Simulation summary

orthorhombic Hf2RuN3 (space group No. 71) by PBEsol => lowest optical-branch frequency at the BZ center (negative for an imaginary mode) -105.3 cm-1
rhombohedral LaAuO2 (space group No. 166), (0001) in-plane biaxial strain of +1.5%, no out-of-plane cell relaxation by r2SCAN => lowest optical-branch frequency at the BZ center (negative for an imaginary mode) 79.67 cm-1
HfRuIrAl (space group F-43m), +2% uniaxial strain along [111] by PBEsol => lowest optical-branch frequency at the BZ center (negative for an imaginary mode) 164.2 cm-1
rhombohedral Mo2GaC (space group No. 160) by SevenNet-0 (machine-learned potential) => lowest optical-branch frequency at the BZ center (negative for an imaginary mode) 77.97 cm-1
KP3 (space group I4/mcm) by r2SCAN => lowest optical-branch frequency at the BZ center (negative for an imaginary mode) 26.46 cm-1, ⟨ε_∞⟩ 5.134, isotropically averaged refractive index n(λ → ∞) 2.266
Pb4SnSeTe4 (space group I4/mmm) by SevenNet-l3i5 (machine-learned potential) => lowest optical-branch frequency at the BZ center (negative for an imaginary mode) -84.80 cm-1
rhombohedral PbCdSTe (space group No. 160) by BEEF-vdW => lowest optical-branch frequency at the BZ center (negative for an imaginary mode) 33.70 cm-1
InGaSe2I2 (space group Cm), -0.75% biaxial strain in the (010) plane by r2SCAN+D3(BJ) => lowest optical-branch frequency at the BZ center (negative for an imaginary mode) 29.36 cm-1
MgNbCuNi (space group F-43m) by LDA => lowest optical-branch frequency at the BZ center (negative for an imaginary mode) 131.8 cm-1
tetragonal Ca2HfSe4 (space group No. 139) by PBEsol => lowest optical-branch frequency at the BZ center (negative for an imaginary mode) -85.12 cm-1
V2AuCu (space group P4mm) by PBEsol => lowest optical-branch frequency at the BZ center (negative for an imaginary mode) 135.4 cm-1, phonon-limited in-plane resistivity ρ_ab at 300 K 58.62 uOhm cm, ρ_c (phonon-limited, 300 K) 96.39 uOhm cm, electron-phonon coupling constant λ 1.097, electronic mean free path at T = 300 K 1.528 nm
tetragonal ZrCo2BSi (space group No. 107) by SevenNet-l3i5 (machine-learned potential) => lowest optical-branch frequency at the BZ center (negative for an imaginary mode) 151.5 cm-1
rhombohedral ScInN (space group No. 166) by PBEsol => lowest optical-branch frequency at the BZ center (negative for an imaginary mode) 32.02 cm-1
ZrFe2Ge (space group Fm-3m) by vdW-DF => lowest optical-branch frequency at the BZ center (negative for an imaginary mode) 190.1 cm-1
LuInSe2 (space group R-3m) by PBEsol => lowest optical-branch frequency at the BZ center (negative for an imaginary mode) 47.88 cm-1
monoclinic Al3BNP3 (space group No. 8) by MACE-MPA-0 (machine-learned potential) => lowest optical-branch frequency at the BZ center (negative for an imaginary mode) 107.5 cm-1
trigonal Sr2CN2F2 (space group No. 164), +0.5% uniaxial deformation along [1-100] by SevenNet-l3i5 (machine-learned potential) => lowest optical-branch frequency at the BZ center (negative for an imaginary mode) 72.21 cm-1
Al4HfZr2C6 (space group R-3m) by PBEsol => lowest optical-branch frequency at the BZ center (negative for an imaginary mode) 96.60 cm-1
Ni2AgS4 (space group Fd-3m) by SevenNet-0 (machine-learned potential) => lowest optical-branch frequency at the BZ center (negative for an imaginary mode) 62.55 cm-1
rhombohedral SrAlInSnO6 (space group No. 146) by r2SCAN => lowest optical-branch frequency at the BZ center (negative for an imaginary mode) 104.0 cm-1, ⟨ε_∞⟩ 3.204, isotropically averaged refractive index n(λ → ∞) 1.790, n_e − n_o -0.162
orthorhombic PbS2 (space group No. 58) by PET-MAD-S 1.6 (machine-learned potential) => lowest optical-branch frequency at the BZ center (negative for an imaginary mode) -41.67 cm-1
orthorhombic Y2PtSi (space group No. 38) by PBEsol => lowest optical-branch frequency at the BZ center (negative for an imaginary mode) 102.3 cm-1, electron-phonon coupling constant λ 0.406, electronic mean free path at T = 300 K 4.351 nm
monoclinic RbAsS2 (space group No. 9) by PBEsol => lowest optical-branch frequency at the BZ center (negative for an imaginary mode) 28.94 cm-1, ⟨ε_∞⟩ 4.359, isotropically averaged refractive index n(λ → ∞) 2.088
6H-SiC (space group No. 186), (11-20) plane strained biaxially by +2% by PBEsol => lowest optical-branch frequency at the BZ center (negative for an imaginary mode) 137.0 cm-1, ⟨ε_∞⟩ 7.290, isotropically averaged refractive index n(λ → ∞) 2.700; vs observed: unstrained SiC (6H, P63mc): electronic permittivity = 6.7 (300 K); unstrained SiC (α, 6H, P63mc): refractive index = 2.67
α-V2O5 by r2SCAN => lowest optical-branch frequency at the BZ center (negative for an imaginary mode) 65.90 cm-1, ⟨ε_∞⟩ 5.009, isotropically averaged refractive index n(λ → ∞) 2.238; vs observed: electronic permittivity = 4, refractive index = 2.42
monoclinic Sr2CaPbTe4 (space group No. 10) by r2SCAN => lowest optical-branch frequency at the BZ center (negative for an imaginary mode) 41.12 cm-1
monoclinic NiAgCu2 (space group No. 10) by LDA => lowest optical-branch frequency at the BZ center (negative for an imaginary mode) 74.29 cm-1
orthorhombic RbCu2VS4 (space group No. 40), [100]–[010] shear strain: +4.5% by PBEsol => lowest optical-branch frequency at the BZ center (negative for an imaginary mode) 47.80 cm-1
triclinic CuAgGa2Se2Te2 (space group No. 1), at the lattice parameters of CuAgAl2Se2Te2 by r2SCAN => lowest optical-branch frequency at the BZ center (negative for an imaginary mode) 43.20 cm-1
rhombohedral ordered Hg0.25Zn0.75Se0.25Te0.75 (space group No. 160), pressurized to 1 GPa by r2SCAN => lowest optical-branch frequency at the BZ center (negative for an imaginary mode) 19.94 cm-1
1T-NbTe2, uniaxial [1-100] strain of -1.5%, laterally clamped by HSE06+D3(BJ) => lowest optical-branch frequency at the BZ center (negative for an imaginary mode) 122.9 cm-1
orthorhombic ZrS2 (space group No. 61) by r2SCAN => lowest optical-branch frequency at the BZ center (negative for an imaginary mode) 64.96 cm-1, ⟨ε_∞⟩ 10.79, isotropically averaged refractive index n(λ → ∞) 3.285; vs observed: ZrS2 (P-3m1): electronic permittivity = 9.23 (in the basal plane, infrared reflectivity), refractive index = 1.74 (along c)